DFT results

r²SCAN+rVV10 with independent particles and HSE06's gap run on NbOCl₂ (space group Fddd), gap: HSE06, wavelength: 420, thickness: 500 finished: absorption coefficient at 420 nm = 0.26 per μm, photovoltaic efficiency limit for an absorber thickness of 500 nm = 11.5 %, independent-particle electronic dielectric constant = 4.82